Computed values

Crystal  Space group  Case  Functional  Remark  Result
o-hafnium dioxide  Pca2_1  point defect Hf_{i}  r²SCAN with HSE06 band edges  further charges may be stable  unpaired-spin count for q = +4 0.00; unpaired-spin count for q = +3 1; unpaired-spin count for q = +1 1; unpaired-spin count for q = 0 0.00
YScO2Se  P21/m  F on Se's site  r²SCAN with HSE06 band edges  -  unpaired-spin count for q = +1 0.00; unpaired-spin count for q = 0 1; unpaired-spin count for q = -1 0.00
Sr2ZnBiP  P21/m  Al on Zn's site  r²SCAN+rVV10 with HSE06 band edges  -  unpaired-spin count for q = +1 0.00; unpaired-spin count for q = 0 1
GeSb2Te4 (GST124)  R3m  point defect Ni_{Ge}  r²SCAN+rVV10 with HSE06 band edges  -  unpaired-spin count for q = 0 2; unpaired-spin count for q = -1 1